DFT results

| crystal | space group | case | functional | remark | result | measured |
|---|---|---|---|---|---|---|
| alpha-B | - | - | r²SCAN+rVV10 | - | calculated smallest direct gap 1.965 eV | B (amorphous): smallest direct gap = 2.08 eV (298 K, onset of direct absorption, tentative assignment, 0.37 um film, optical absorption) |
| ZrVO₃(PO₄) | P2₁3 | - | DFT-r2SCAN | - | calculated band gap 3.53 eV | - |
| YSiF₇ | P2₁ | - | DFT-HSE06 | - | calculated least direct gap 10.19 eV | - |
| AlB₂N₃ | I4̄m2 | (100) biaxial strain, ε = +1% | GLLB-SC | doubtful | hole mass (harmonic mean over directions) 0.703 m_e | - |
| rocksalt BaO | Fm3̄m | at a pressure of 3 GPa | DFT-r2SCAN | - | volume 20.5 Å³/atom | - |
| LiFe₂WO₆ | Fdd2 | - | r²SCAN+U | - | formation energy -1.88 eV/atom | - |
| cubic ZnS | - | - | DFT-HSE06 | - | calculated band gap 3.49 eV | band gap = 3.68 eV (zinc blende, direct, bulk) |
| SnSi3 | Fmm2 | +0.5% biaxial strain in the (001) plane | DFT (LDA) | - | volume 24.5 Å³/atom | - |